Calculated properties

Ba2CaB2S6 (space group C2/m) / DFT-PBEsol / volume of the conventional unit cell: 510.1 Å³ / number of atoms in the cell: 22
Ga2Y (space group P6/mmm) / DFT-r2SCAN / unit-cell volume: 62.46 Å³ / number of atoms in the cell: 3
Ru2Pa (space group Cmmm) / DFT-r2SCAN / conventional cell volume (Z = 4): 209.4 Å³
GaCu2AuHf4 (space group R-3m) / MACE-MPA-0 (machine-learned potential) / unit cell volume (hexagonal axes, 24 atoms): 430.6 Å³
Na2InSbI3Br3 (space group P1) / MACE-MPA-0 (machine-learned potential) / conventional cell volume: 395.1 Å³ / number of formula units Z: 1 / volume per atom: 39.51 Å³
hexagonal P4O10 (space group R3c) / r2SCAN+rVV10 / unit cell volume (hexagonal axes): 1142 Å³ / number of atoms in the cell: 84 / volume per atom: 13.60 Å³
Tl2InPu3O12 (space group C2) / DFT-r2SCAN / unit cell volume (36 atoms): 663.8 Å³
Ga4SbP3 (space group P-43m) / DFT-PBE / volume of the conventional unit cell: 183.6 Å³ / number of formula units Z: 1
MoNb4C2N3 (space group P-6m2) / HSEsol / unit cell volume: 105.1 Å³ / number of formula units Z: 1
C10H22O2 (space group P21/c) / r2SCAN+rVV10 / volume of the unit cell (Z = 2): 482.1 Å³
elpasolite InNaRb2F6 / DFT-r2SCAN / cell volume V: 648.8 Å³ / number of formula units Z: 4
SnMn2BaO6 (space group P4/mmm) / PET-OMat-S (machine-learned potential) / cell volume (10 atoms): 121.1 Å³
TlKTe3 (space group C2/c) / r2SCAN+rVV10 / unit-cell volume (20 atoms): 700.4 Å³ / volume per atom: 35.02 Å³
W8Sn5O22 (space group P63/m) / r2SCAN+U / unit-cell volume: 966.7 Å³ / number of atoms in the cell: 70 / volume per atom: 13.81 Å³
AlAu4 (space group P213) / EAM (force field) / cell volume: 345.4 Å³ / number of atoms in the cell: 20 / volume per atom: 17.27 Å³
Ca2Mg3Al (space group P63/mmc) / DFT-r2SCAN / cell volume V (12 atoms): 312.5 Å³